Task: estimate the r²SCAN result for Y$_{2}$PtGa$_{2}$ in C2/m, #12.
Answer: states at Fermi level with spin-orbit coupling 0.45 per eV per atom

Q: What does r²SCAN give for ZrTaCo in Fmmm, #69?
A: The states at Fermi level with spin-orbit coupling is 0.77 per eV per atom and the cohesive energy with spin-orbit coupling is 6.06 eV/atom.

Task: estimate the r²SCAN result for Sr$_{2}$Ag$_{4}$SbAs$_{3}$ in P$\bar{4}$m2, #115.
Answer: states at Fermi level with spin-orbit coupling 0.25 per eV per atom

Q: What does r²SCAN give for Sc$_{6}$Sn$_{5}$ in Ibam, #72?
A: The states at Fermi level with spin-orbit coupling is 0.65 per eV per atom.

Task: estimate the r²SCAN result for MgPt$_{2}$Al$_{5}$ in Immm, #71.
Answer: states at Fermi level with spin-orbit coupling 0.33 per eV per atom and cohesive energy with spin-orbit coupling 4.41 eV/atom

Q: What does r²SCAN give for Ce$_{2}$UTaN$_{4}$ in P2/m, #10?
A: The states at Fermi level with spin-orbit coupling is 0.79 per eV per atom.

Q: What does r²SCAN give for Sc$_{3}$PtZn in Cmcm, #63?
A: The states at Fermi level with spin-orbit coupling is 0.65 per eV per atom and the cohesive energy with spin-orbit coupling is 4.43 eV/atom.

Q: What does r²SCAN give for Nb2PtGa in P21/m?
A: The states at Fermi level with spin-orbit coupling is 0.61 per eV per atom.